Computed values

With DFT (r2SCAN), we obtain for CsLiSi2 (Fd-3m) a cell volume V of 1948 Å³ and a number of formula units Z of 16.

With r2SCAN+rVV10, we obtain for CuSnNbS5 (No. 11) a cell volume V of 333.0 Å³ and a number of formula units Z of 2.

With rSCAN, we obtain for GaN (P63/mmc) a cell volume V of 38.61 Å³, a number of formula units Z of 2 and a volume per atom of 9.651 Å³.

Calculations on TaNbN2 (No. 187) with PET-OMAD-S (machine-learned potential) yield a cell volume V (4 atoms) of 41.76 Å³.